BaCa2Si3O9 (P-1), electrons; HSE06 with spin–orbit coupling; Seebeck coefficient at 900 K (doping 1e+18 per cm³): -532 μV/K; Seebeck coefficient at 900 K (doping 1e+19 per cm³): -336 μV/K; Seebeck coefficient at 900 K (doping 1e+20 per cm³): -154 μV/K
SrInAs (Pnma), n-type conduction; HSE06 with spin–orbit coupling; Seebeck coefficient at 900 K (doping 1e+18 per cm³): 0 μV/K; Seebeck coefficient at 900 K (doping 1e+19 per cm³): -1 μV/K; Seebeck coefficient at 900 K (doping 1e+20 per cm³): -13 μV/K; Seebeck coefficient at 900 K (doping 1e+21 per cm³): -59 μV/K
3R-MoSeS (R3m), n-type conduction; r2SCAN with spin–orbit coupling (remark: The undoped crystal's own electrons and holes change the coefficient by 10 μV/K or more up to 10¹⁸ per cm³ at 900 K, and the second set's often at heavier doping and lower temperature too. Those values hang on the gap, and on giving electrons and holes the same relaxation time. r2SCAN usually makes a gap too narrow. HSE06 gives these bands a gap of 1.33 eV); Seebeck coefficient at 900 K (doping 1e+18 per cm³): -459 μV/K; Seebeck coefficient at 900 K (doping 1e+19 per cm³): -578 μV/K; Seebeck coefficient at 900 K (doping 1e+20 per cm³): -387 μV/K; Seebeck coefficient at 900 K (doping 1e+21 per cm³): -197 μV/K
Mg3Sn2O7 (Cmc21), holes in the valence band; HSE06 with spin–orbit coupling (remark: The holes are so heavy that they may hop rather than move in bands, which the calculation assumes); Seebeck coefficient at 900 K (doping 1e+18 per cm³): 888 μV/K; Seebeck coefficient at 900 K (doping 1e+19 per cm³): 689 μV/K; Seebeck coefficient at 900 K (doping 1e+20 per cm³): 491 μV/K; Seebeck coefficient at 900 K (doping 1e+21 per cm³): 292 μV/K
Bi3O5 (P-1), holes; HSE06 with spin–orbit coupling; Seebeck coefficient at 900 K (doping 1e+18 per cm³): 752 μV/K; Seebeck coefficient at 900 K (doping 1e+19 per cm³): 553 μV/K; Seebeck coefficient at 900 K (doping 1e+20 per cm³): 355 μV/K; Seebeck coefficient at 900 K (doping 1e+21 per cm³): 154 μV/K
BaZnTe2O7 (Ama2), n-type conduction; r2SCAN with spin–orbit coupling; Seebeck coefficient at 900 K (doping 1e+18 per cm³): -691 μV/K; Seebeck coefficient at 900 K (doping 1e+19 per cm³): -493 μV/K; Seebeck coefficient at 900 K (doping 1e+20 per cm³): -294 μV/K; Seebeck coefficient at 900 K (doping 1e+21 per cm³): -92 μV/K
Cu2HgSnTe2Se2 (C2), n-type conduction; HSE06 with spin–orbit coupling; Seebeck coefficient at 900 K (doping 1e+18 per cm³): -184 μV/K; Seebeck coefficient at 900 K (doping 1e+19 per cm³): -218 μV/K; Seebeck coefficient at 900 K (doping 1e+20 per cm³): -127 μV/K
ilmenite-type ZnSiO3, holes in the valence band; HSE06 with spin–orbit coupling; Seebeck coefficient at 900 K (doping 1e+18 per cm³): 899 μV/K; Seebeck coefficient at 900 K (doping 1e+19 per cm³): 701 μV/K; Seebeck coefficient at 900 K (doping 1e+20 per cm³): 503 μV/K; Seebeck coefficient at 900 K (doping 1e+21 per cm³): 306 μV/K
Ti9SnO20 (C2/m), holes in the valence band; r2SCAN with spin–orbit coupling; Seebeck coefficient at 900 K (doping 1e+18 per cm³): 710 μV/K; Seebeck coefficient at 900 K (doping 1e+19 per cm³): 512 μV/K; Seebeck coefficient at 900 K (doping 1e+20 per cm³): 315 μV/K; Seebeck coefficient at 900 K (doping 1e+21 per cm³): 128 μV/K
AlSiS (R-3m), electrons; r2SCAN with spin–orbit coupling (remark: The undoped crystal's own electrons and holes change the coefficient by 10 μV/K or more up to 10¹⁸ per cm³ at 900 K, and the second set's often at heavier doping and lower temperature too. Those values hang on the gap, and on giving electrons and holes the same relaxation time. r2SCAN usually makes a gap too narrow. HSE06 gives these bands a gap of 1.47 eV); Seebeck coefficient at 900 K (doping 1e+18 per cm³): -636 μV/K; Seebeck coefficient at 900 K (doping 1e+19 per cm³): -485 μV/K; Seebeck coefficient at 900 K (doping 1e+20 per cm³): -290 μV/K; Seebeck coefficient at 900 K (doping 1e+21 per cm³): -117 μV/K
LiTcO4·3H2O (P63mc), n-type conduction; r2SCAN with spin–orbit coupling (remark: The electrons are so heavy that they may hop rather than move in bands, which the calculation assumes); Seebeck coefficient at 900 K (doping 1e+18 per cm³): -904 μV/K; Seebeck coefficient at 900 K (doping 1e+19 per cm³): -705 μV/K; Seebeck coefficient at 900 K (doping 1e+20 per cm³): -506 μV/K; Seebeck coefficient at 900 K (doping 1e+21 per cm³): -306 μV/K
BaLaCuTe2Se (Cmcm), holes in the valence band; HSE06 with spin–orbit coupling; Seebeck coefficient at 900 K (doping 1e+18 per cm³): 638 μV/K; Seebeck coefficient at 900 K (doping 1e+19 per cm³): 443 μV/K; Seebeck coefficient at 900 K (doping 1e+20 per cm³): 251 μV/K; Seebeck coefficient at 900 K (doping 1e+21 per cm³): 92 μV/K
CsAuCl4 (C2/c), holes; HSE06 with spin–orbit coupling; Seebeck coefficient at 900 K (doping 1e+18 per cm³): 812 μV/K; Seebeck coefficient at 900 K (doping 1e+19 per cm³): 614 μV/K; Seebeck coefficient at 900 K (doping 1e+20 per cm³): 415 μV/K; Seebeck coefficient at 900 K (doping 1e+21 per cm³): 217 μV/K
Sc(IO3)3 (R-3), n-type conduction; r2SCAN with spin–orbit coupling; Seebeck coefficient at 900 K (doping 1e+18 per cm³): -786 μV/K; Seebeck coefficient at 900 K (doping 1e+19 per cm³): -587 μV/K; Seebeck coefficient at 900 K (doping 1e+20 per cm³): -388 μV/K; Seebeck coefficient at 900 K (doping 1e+21 per cm³): -188 μV/K
CdZn3Se4 (P-4m2), electrons; r2SCAN with spin–orbit coupling; Seebeck coefficient at 900 K (doping 1e+18 per cm³): -373 μV/K; Seebeck coefficient at 900 K (doping 1e+19 per cm³): -188 μV/K; Seebeck coefficient at 900 K (doping 1e+20 per cm³): -65 μV/K
Cu2ZnSiTeS3 (Cm), holes in the valence band; HSE06 with spin–orbit coupling; Seebeck coefficient at 900 K (doping 1e+18 per cm³): 725 μV/K; Seebeck coefficient at 900 K (doping 1e+19 per cm³): 527 μV/K; Seebeck coefficient at 900 K (doping 1e+20 per cm³): 329 μV/K; Seebeck coefficient at 900 K (doping 1e+21 per cm³): 137 μV/K
Ba3Mg2Cu2Sb4 (P-3m1), holes in the valence band; HSE06 with spin–orbit coupling; Seebeck coefficient at 900 K (doping 1e+18 per cm³): 161 μV/K; Seebeck coefficient at 900 K (doping 1e+19 per cm³): 244 μV/K; Seebeck coefficient at 900 K (doping 1e+20 per cm³): 122 μV/K
NbO(AsO4) (P4/n), holes; r2SCAN with spin–orbit coupling; Seebeck coefficient at 900 K (doping 1e+18 per cm³): 863 μV/K; Seebeck coefficient at 900 K (doping 1e+19 per cm³): 665 μV/K; Seebeck coefficient at 900 K (doping 1e+20 per cm³): 466 μV/K; Seebeck coefficient at 900 K (doping 1e+21 per cm³): 268 μV/K
stannite Cu2CdGeTe4, holes in the valence band; r2SCAN with spin–orbit coupling (remark: The undoped crystal's own electrons and holes change the coefficient by 10 μV/K or more up to 10¹⁹ per cm³ at 300 K, up to 10²⁰ at 600 K and up to 10²⁰ at 900 K, and the second set's often at heavier doping and lower temperature too. Those values, of which some even have their sign reversed, hang on the gap, and on giving electrons and holes the same relaxation time. r2SCAN usually makes a gap too narrow. HSE06 gives these bands a gap of 0.48 eV); Seebeck coefficient at 900 K (doping 1e+18 per cm³): -25 μV/K; Seebeck coefficient at 900 K (doping 1e+19 per cm³): -7 μV/K; Seebeck coefficient at 900 K (doping 1e+20 per cm³): 122 μV/K; Seebeck coefficient at 900 K (doping 1e+21 per cm³): 95 μV/K
TiS3 (Cmcm), holes in the valence band; r2SCAN with spin–orbit coupling (remark: The undoped crystal's own electrons and holes change the coefficient by 10 μV/K or more up to 10¹⁹ per cm³ at 600 K and up to 10¹⁹ at 900 K, and the second set's often at heavier doping and lower temperature too. Those values hang on the gap, and on giving electrons and holes the same relaxation time. r2SCAN usually makes a gap too narrow. HSE06 gives these bands a gap of 1.00 eV); Seebeck coefficient at 900 K (doping 1e+18 per cm³): 38 μV/K; Seebeck coefficient at 900 K (doping 1e+19 per cm³): 160 μV/K; Seebeck coefficient at 900 K (doping 1e+20 per cm³): 250 μV/K; Seebeck coefficient at 900 K (doping 1e+21 per cm³): 124 μV/K
pyrite-type PdN2, n-type conduction; HSE06 with spin–orbit coupling; Seebeck coefficient at 900 K (doping 1e+18 per cm³): 5 μV/K; Seebeck coefficient at 900 K (doping 1e+19 per cm³): -1 μV/K; Seebeck coefficient at 900 K (doping 1e+20 per cm³): -55 μV/K; Seebeck coefficient at 900 K (doping 1e+21 per cm³): -110 μV/K
Sr2MgMoO6 (I4/m), n-type conduction; HSE06 with spin–orbit coupling; Seebeck coefficient at 900 K (doping 1e+18 per cm³): -786 μV/K; Seebeck coefficient at 900 K (doping 1e+19 per cm³): -587 μV/K; Seebeck coefficient at 900 K (doping 1e+20 per cm³): -390 μV/K; Seebeck coefficient at 900 K (doping 1e+21 per cm³): -198 μV/K
BaZrGe2O7 (C2), holes in the valence band; r2SCAN with spin–orbit coupling; Seebeck coefficient at 900 K (doping 1e+18 per cm³): 826 μV/K; Seebeck coefficient at 900 K (doping 1e+19 per cm³): 628 μV/K; Seebeck coefficient at 900 K (doping 1e+20 per cm³): 429 μV/K; Seebeck coefficient at 900 K (doping 1e+21 per cm³): 233 μV/K
In2ThBr6 (C2/c), electrons; r2SCAN with spin–orbit coupling; Seebeck coefficient at 900 K (doping 1e+18 per cm³): -759 μV/K; Seebeck coefficient at 900 K (doping 1e+19 per cm³): -561 μV/K; Seebeck coefficient at 900 K (doping 1e+20 per cm³): -363 μV/K; Seebeck coefficient at 900 K (doping 1e+21 per cm³): -165 μV/K